DFT (r2SCAN) predicts that La$_{2}$Mg$_{3}$N$_{4}$ (space group R$\bar{3}$m) has a volume of the conventional unit cell (hexagonal axes, Z = 6) of 827.3 Å³.

DFT (r2SCAN) gives Ba2CuO3 (space group Immm) a volume of the conventional unit cell (36 atoms) of 625.7 Å³ and a volume per atom of 17.38 Å³.